Computed values

formula  symmetry  functional  result
tetragonal Ag-Co-Ni-Al compound Ag2CoNiAl4  P4mm, No. 99  PET-OMat-S (machine-learned potential)  cell volume V 114.3 Å³; number of atoms in the cell 8
CaCoGeH  P4/nmm  r2SCAN  cell volume V (Z = 2) 120.1 Å³; volume per atom 15.01 Å³
Cd8Zn23AuTe32  P-42m  r²SCAN+rVV10  cell volume V (64 atoms) 1900 Å³
hexagonal tungsten telluride WTe2  P-6m2, No. 187  r²SCAN+rVV10  cell volume V (Z = 4) 315.9 Å³